Ni2MnTi3(PO4)6 (space group R3), absolute temperature 300 K | r²SCAN+U | lattice contribution to the thermal conductivity parallel to a 2.3 W/m·K | b-axis lattice thermal conductivity 2.3 W/m·K | phonon thermal conductivity parallel to c 2.0 W/m·K
DyPdPb (space group P-62m) | r2SCAN (remark: 4f moments left out) | net spin moment 0.00 μB per atom
K3Sr2OsO6 (space group C2/m) | r2SCAN | energy above hull (E_hull) 11 meV per atom | cohesive energy 4.62 eV/atom | ρ 4.97 g/cc | E_form (SOC) -2.012 eV/atom
Ba4PdSi3 (space group Pmm2) | r2SCAN | bare Drude plasma energy 2.09 eV | smallest principal value of unscreened ħω_p 0.67 eV | energy of the lowest-lying plasmon 9.60 eV | total solar absorptance of an opaque surface 55 % | visible light transmission (VLT) through a 10 nm film 35 % | hyperbolic spectral bandwidth Δ(ħω) 0.28 eV